DFT results

r2SCAN predicts that Zn5AgMg6 (Cmmm) has a real part of the dielectric constant at a wavelength of 633 nm of -30 and an ε″(633 nm) of 10.
r2SCAN predicts that Ca3Al5 (P63/mmc) has a real part of the dielectric constant at a wavelength of 633 nm of -0.18 and an ε″(633 nm) of 21.
r2SCAN gives Ga3Ca7N2 (Cmmm) a real part of the dielectric constant at a wavelength of 633 nm of 3.8 and an ε″(633 nm) of 12.
r2SCAN predicts that Ni7Co2 (P-31m) has a real part of the dielectric constant at a wavelength of 633 nm of -12 and an ε″(633 nm) of 23.
r2SCAN gives WTi3B4 (Pm) a real part of the dielectric constant at a wavelength of 633 nm of 7.9 and an ε″(633 nm) of 20.
r2SCAN gives IrRhZr2 (Cmcm) a real part of the dielectric constant at a wavelength of 633 nm of 2.5 and an ε″(633 nm) of 21.
r2SCAN predicts that Ni2Zr9P4 (P4/mbm) has a real part of the dielectric constant at a wavelength of 633 nm of 1.2 and an ε″(633 nm) of 19.
r2SCAN gives Al4Ir2Ca (Pnma) a real part of the dielectric constant at a wavelength of 633 nm of -9.6 and an ε″(633 nm) of 16.
r2SCAN predicts that Ir2RhLa6N (R3) has a real part of the dielectric constant at a wavelength of 633 nm of 6.0 and an ε″(633 nm) of 13.
r2SCAN predicts that CaPtGe2 (Cmcm) has a real part of the dielectric constant at a wavelength of 633 nm of 0.38 and an ε″(633 nm) of 16.
r2SCAN gives GaMg2Ge (P2_1/m) a real part of the dielectric constant at a wavelength of 633 nm of 22 and an ε″(633 nm) of 17.
r2SCAN gives Zn3Rh4Ti (I4/mmm) a real part of the dielectric constant at a wavelength of 633 nm of 5.7 and an ε″(633 nm) of 25.